Simulation summary

compound; symmetry; system; method; result
CsEu(BH₄)₃; P2₁2₁2, no. 18; -; DFT (r2SCAN); "average Bader charge of Cs 0.89 e; average Bader charge of Eu 1.59 e; average Bader charge of B 1.79 e; average Bader charge of H -0.65 e"
Nb₂CS MAX phase; -; neutral vacant S site, in the sulfur-rich limit; DFT (r2SCAN); "unrelaxed E_form 2.88 eV; ΔM_tot 0.0 μ_B"
LiSr₃NbO₆; R3̄c, no. 167; -; DFT (r2SCAN); "vibrational free energy at 50 K 52 meV per atom; vibrational free energy at 100 K 50 meV per atom; vibrational free energy at 200 K 37 meV per atom; vibrational free energy at 298 K 16 meV per atom; vibrational free energy at 600 K -88 meV per atom; vibrational free energy at 1000 K -283 meV per atom"
AgInSnS₄(110) surface; Imma, no. 74; -; r²SCAN+rVV10; γ_surf 0.6 J m-2